{"formula": "Ca2Zn4GaAl3", "sg": "P-4m2", "xc": "r2SCAN meta-GGA", "ρλ along the worst axis [×10⁻¹⁶ Ω m²]": 13.7}
{"formula": "Y2PtAu", "sg": "Amm2, #38", "xc": "r2SCAN meta-GGA", "ρλ along the worst axis [×10⁻¹⁶ Ω m²]": 24.6}
{"formula": "Ba2Ni3Ge2", "sg": "Pmma, #51", "xc": "r2SCAN meta-GGA", "ρλ along the worst axis [×10⁻¹⁶ Ω m²]": 78.8}
{"formula": "MnAl2Ge", "sg": "Cmcm, #63", "xc": "r2SCAN meta-GGA", "ρλ along the worst axis [×10⁻¹⁶ Ω m²]": 67.4}